Calculated properties

K5NaLiAl3Ge2O12 (P1) | DFT (r2SCAN) | hole self-trapping energy 1.18 eV | separation between the STH level and the top of the valence band 2.46 eV
Na3Mg2TaO6 (C2/m) | DFT (r2SCAN) | hole self-trapping energy 0.76 eV | separation between the STH level and the top of the valence band 2.26 eV